Calculated properties

Task: estimate the GFN1-xTB (tight binding) result for triclinic Ga<sub>2</sub>In<sub>3</sub>Al<sub>3</sub>P<sub>6</sub>As<sub>2</sub> in P1, triclinic.
Answer: conventional cell volume 372.3 Å³, number of formula units Z 1 and volume per atom 23.27 Å³

Q: What does PET-OMAD-S (machine-learned potential) give for monoclinic Ge<sub>3</sub>Si<sub>5</sub>C<sub>4</sub> in Pm, monoclinic?
A: The volume of the unit cell is 160.9 Å³, the number of formula units Z is 1 and the volume per atom is 13.41 Å³.

Task: estimate the GGA-PBE result for monoclinic SnAuF<sub>8</sub> in C2/m, monoclinic.
Answer: volume of the conventional unit cell (Z = 2) 326.0 Å³ and volume per atom 16.30 Å³

Q: What does GGA-PBE give for orthorhombic V<sub>2</sub>CoC<sub>2</sub> in Pnnm, orthorhombic?
A: The cell volume V is 178.4 Å³ and the number of formula units Z is 4.

Task: estimate the HSE06+D3(BJ) result for monoclinic C<sub>5</sub>F<sub>2</sub>BrI<sub>2</sub>N in P2<sub>1</sub>/c, monoclinic.
Answer: unit cell volume (Z = 4) 878.8 Å³

Q: What does r2SCAN+D3(BJ) give for orthorhombic C<sub>16</sub>H<sub>8</sub>Te<sub>3</sub> in P2<sub>1</sub>2<sub>1</sub>2<sub>1</sub>, orthorhombic?
A: The cell volume (108 atoms) is 1458 Å³ and the volume per atom is 13.50 Å³.

Q: What does GGA-PBEsol give for chalcopyrite GaAgTe<sub>2</sub>?
A: The conventional cell volume is 477.3 Å³ and the number of formula units Z is 4.

Task: estimate the MACE-MPA-0 (machine-learned potential) result for orthorhombic Al<sub>3</sub>PAs<sub>2</sub> in Imm2, orthorhombic.
Answer: unit cell volume 269.1 Å³, number of formula units Z 2 and volume per atom 22.42 Å³